Calculated properties

According to DFT (r2SCAN), rhombohedral K3 Mn1 O3 Se1 (R3c, No. 161) has a highest spin moment in any atom-centred sphere of 1.47 μ_B, a mean spin-splitting energy over the uppermost 1 eV of the occupied bands of 0.003 eV, a splitting between spin-up and spin-down bands averaged over the bottom 1 eV of empty states of 0.002 eV and an energy of the most stable non-altermagnetic spin configuration with respect to the most stable altermagnetic one of 0.5 meV per magnetic atom.
At the r2SCAN+U level, Rb2SrU2O7 (I4/mmm) shows a highest spin moment in any atom-centred sphere of 0.85 μ_B.
At the DFT (r2SCAN) level, Hf6CrSi2 (P-62m) shows a highest spin moment in any atom-centred sphere of 2.15 μ_B.
According to DFT (r2SCAN), cubic Cr1 Ga1 Ru2 (Fm-3m, No. 225) has a highest spin moment in any atom-centred sphere of 1.93 μ_B.
According to r2SCAN+rVV10, orthorhombic Cs1 Gd1 Po3 Zn1 (Cmcm, No. 63) has a highest spin moment in any atom-centred sphere of 7.04 μ_B and an energy of the most stable non-altermagnetic spin configuration with respect to the most stable altermagnetic one of -1.0 meV per magnetic atom.
According to DFT (r2SCAN), AgAlF5 (Immm) has a highest spin moment in any atom-centred sphere of 0.61 μ_B.
According to DFT (r2SCAN), hexagonal Cr1 Hf6 Te2 (P-62m, No. 189) has a highest spin moment in any atom-centred sphere of 2.19 μ_B.
According to DFT (r2SCAN), CuMnScSe3 (P21/m) has a highest spin moment in any atom-centred sphere of 4.46 μ_B.
According to DFT (r2SCAN), monoclinic Ge2 Hf2 Mn1 (C2/m, No. 12) has a highest spin moment in any atom-centred sphere of 3.00 μ_B.
At the r2SCAN+rVV10 level, orthorhombic Eu1 Ga2 S2 Se2 (Cccm, No. 66) shows a highest spin moment in any atom-centred sphere of 6.89 μ_B.
According to r2SCAN+U+rVV10, Cs2AgCrCl6 double perovskite (Fm-3m, No. 225) has a highest spin moment in any atom-centred sphere of 2.80 μ_B.
According to r2SCAN+rVV10, hexagonal At3 Cs1 Ti1 (P63/mmc, No. 194) has a highest spin moment in any atom-centred sphere of 1.61 μ_B and an energy of the most stable non-altermagnetic spin configuration with respect to the most stable altermagnetic one of -228 meV per magnetic atom.
According to DFT (r2SCAN), monoclinic Na3 Pu1 Rh2 S6 (C2/m, No. 12) has a highest spin moment in any atom-centred sphere of 4.54 μ_B.
According to DFT (r2SCAN), orthorhombic Cr6 Ge6 Mg1 (Amm2, No. 38) has a highest spin moment in any atom-centred sphere of 2.79 μ_B.
At the r2SCAN+U level, MnInTeO6 (Pc) shows a highest spin moment in any atom-centred sphere of 3.37 μ_B, a mean spin-splitting energy over the uppermost 1 eV of the occupied bands of 0.158 eV, a splitting between spin-up and spin-down bands averaged over the bottom 1 eV of empty states of 0.16 eV and an energy of the most stable non-altermagnetic spin configuration with respect to the most stable altermagnetic one of -1.7 meV per magnetic atom.
At the DFT (r2SCAN) level, tetragonal Pt2 Pu2 Sn1 (P4/mbm, No. 127) shows a highest spin moment in any atom-centred sphere of 4.74 μ_B and an energy of the most stable non-altermagnetic spin configuration with respect to the most stable altermagnetic one of -36 meV per magnetic atom.
According to DFT (r2SCAN), PdGeRuO6 (P42nm) has a highest spin moment in any atom-centred sphere of 1.06 μ_B and an energy of the most stable non-altermagnetic spin configuration with respect to the most stable altermagnetic one of -3.3 meV per magnetic atom.
According to r2SCAN+rVV10, rhombohedral FrCmTe2 (R-3m, No. 166) has a highest spin moment in any atom-centred sphere of 6.85 μ_B.
According to DFT (r2SCAN), monoclinic Co1 Ni1 Sc4 (C2/c, No. 15) has a highest spin moment in any atom-centred sphere of 0.58 μ_B.
At the DFT (r2SCAN) level, Y3AlVS7 (P63) shows a highest spin moment in any atom-centred sphere of 2.18 μ_B, a mean spin-splitting energy over the uppermost 1 eV of the occupied bands of 0.006 eV, a splitting between spin-up and spin-down bands averaged over the bottom 1 eV of empty states of 0.025 eV and an energy of the most stable non-altermagnetic spin configuration with respect to the most stable altermagnetic one of 0.0 meV per magnetic atom.
According to r2SCAN+rVV10, Ag5AuCl12 (P-1) has a highest spin moment in any atom-centred sphere of 0.38 μ_B.
According to r2SCAN+rVV10, monoclinic In1 La1 Mn1 Se3 (P21/m, No. 11) has a highest spin moment in any atom-centred sphere of 4.14 μ_B.
At the r2SCAN+U level, monoclinic Cu1 Ge1 O6 Te1 (C2/c, No. 15) shows a highest spin moment in any atom-centred sphere of 0.77 μ_B, a mean spin-splitting energy over the uppermost 1 eV of the occupied bands of 0.034 eV, a splitting between spin-up and spin-down bands averaged over the bottom 1 eV of empty states of 0.070 eV and an energy of the most stable non-altermagnetic spin configuration with respect to the most stable altermagnetic one of -0.1 meV per magnetic atom.
At the DFT (r2SCAN) level, orthorhombic Hf2 Mn1 Zr1 (Cmcm, No. 63) shows a highest spin moment in any atom-centred sphere of 3.43 μ_B.